DFT results

When Y4CuAg2Zn intermetallic (R-3m) is calculated with r2SCAN, the resistivity × MFP, worst axis is 14.8 ×10⁻¹⁶ Ω m².
We ran r2SCAN on Pd2Au5Zn5 intermetallic (C2/m) and found that its resistivity × MFP, worst axis is 14.4 ×10⁻¹⁶ Ω m².
We ran r2SCAN on Ti2TaPt5 (Ibam) and found that its resistivity × MFP, worst axis is 38.0 ×10⁻¹⁶ Ω m².
When SrPd4In2 intermetallic (I4/mcm) is calculated with r2SCAN, the resistivity × MFP, worst axis is 19.1 ×10⁻¹⁶ Ω m².
We ran r2SCAN on Hf2RuAu6 intermetallic (C2/m) and found that its resistivity × MFP, worst axis is 23.4 ×10⁻¹⁶ Ω m².
We ran r2SCAN on BaY3Ru intermetallic (P63/mmc) and found that its resistivity × MFP, worst axis is 46.7 ×10⁻¹⁶ Ω m² and its degree of transport spin polarisation is -12 %.
We ran r2SCAN on La3RhZn intermetallic (C2/m) and found that its resistivity × MFP, worst axis is 37.6 ×10⁻¹⁶ Ω m².
When Mg8Rh2In (C2/m) is calculated with r2SCAN, the resistivity × MFP, worst axis is 21.8 ×10⁻¹⁶ Ω m².